AMSET (r2SCAN's bands fitted to HSE06's, with spin-orbit coupling) predicts that monoclinic rubidium copper palladium telluride RbCuPdTe5 in P21/m (temperature: 300, bands: hse06, carriers: electrons, doping: 19) has a mobility of electrons at 300 K by AMSET of 21 cm²/(V s), a mobility of electrons at 300 K by AMSET along the second-best axis of 19 cm²/(V s), a share of polar phonons in the pure crystal's scattering of electrons at 300 K of 99 %, a rate at which polar phonons scatter electrons in the pure crystal at 300 K of 98.2 per ps, a mobility with 10¹⁹ electrons per cm³ at 300 K by AMSET of 41 cm²/(V s) and a conductivity with 10¹⁹ electrons per cm³ at 300 K by AMSET of 66 S/cm.

AMSET in r2SCAN with spin-orbit coupling predicts that rhombohedral barium strontium sulfide BaSrS2 in R-3m (temperature: 300, carriers: electrons, doping: 19) has a mobility of electrons at 300 K by AMSET of 27 cm²/(V s), a Seebeck coefficient with 10¹⁹ electrons per cm³ at 300 K by AMSET of -283 μV/K and a peak power factor with electrons at 300 K by AMSET of 19.2 μW/(cm K²).